* ordered ZnSe0.8S0.2 (R3m, no. 160), Se_Zn, 3a position with (x, y, z) = (0, 0, 0.6): r²SCAN with HSE06 band edges unpaired electron number in the q = +2 state 0.00, unpaired electron number in the q = +1 state 1, unpaired electron number in the q = 0 state 0.00, unpaired electron number in the q = -2 state 0.00
* ScAl7N8 (Cm), N on Al's site, site 2a at 0.51 0 0.01: r²SCAN with HSE06 band edges unpaired electron number in the q = +2 state 0.00, unpaired electron number in the q = 0 state 0.00, unpaired electron number in the q = -1 state 1, unpaired electron number in the q = -2 state 0.00, unpaired electron number in the q = -3 state 1, unpaired electron number in the q = -4 state 0.00
* Cd5OS4 (I-4m2, no. 119), S_i: r²SCAN with HSE06 band edges unpaired electron number in the q = +2 state 0.00, unpaired electron number in the q = +1 state 1, unpaired electron number in the q = 0 state 0.00
* silica (Cc, no. 9), F_O, 4a position with (x, y, z) = (0.44, 0.44, 0.02): r²SCAN with HSE06 band edges unpaired electron number in the q = +1 state 0.00, unpaired electron number in the q = 0 state 1, unpaired electron number in the q = -1 state 0.00
* PKU-5 (Al4B6O15), Mg on Al's site, site 3a at 0 0 0: r²SCAN with HSE06 band edges (remark: further charges may be stable) unpaired electron number in the q = 0 state 1, unpaired electron number in the q = -1 state 0.00
* BaCa(CO3)2 (P321), K on Ba's site: r²SCAN with HSE06 band edges (remark: further charges may be stable) unpaired electron number in the q = 0 state 1, unpaired electron number in the q = -1 state 0.00
* AgIn2AsS2 (I-4m2), As on S's site: r²SCAN+rVV10 with HSE06 band edges (remark: further charges may be stable) unpaired electron number in the q = 0 state 1
* YScO3 (Ibca), Sc vacancy, site 8b at 0.25 0.25 0.25: r²SCAN with HSE06 band edges (remark: further charges may be stable) unpaired electron number in the q = +3 state 2, unpaired electron number in the q = +1 state 0.00, unpaired electron number in the q = -2 state 1, unpaired electron number in the q = -3 state 0.00
* delafossite copper scandium oxide (R-3m, no. 166), F_O: r²SCAN with HSE06 band edges unpaired electron number in the q = +1 state 0.00, unpaired electron number in the q = 0 state 1, unpaired electron number in the q = -1 state 0.00
* ScKO2 (R-3m, no. 166), Sc_K: r²SCAN with HSE06 band edges unpaired electron number in the q = +2 state 0.00, unpaired electron number in the q = +1 state 1, unpaired electron number in the q = 0 state 2, unpaired electron number in the q = -1 state 3
* NbGaBa2O6 (Fm-3m, no. 225), vanadium substitutional on niobium: r²SCAN with HSE06 band edges (remark: further charges may be stable) unpaired electron number in the q = +2 state 0.00, unpaired electron number in the q = 0 state 0.00, unpaired electron number in the q = -1 state 1, unpaired electron number in the q = -2 state 2, unpaired electron number in the q = -3 state 3
* ordered Ga1.5Al0.5O3 (P-1, no. 2), Mg_Al: r²SCAN with HSE06 band edges (remark: further charges may be stable) unpaired electron number in the q = 0 state 1, unpaired electron number in the q = -1 state 0.00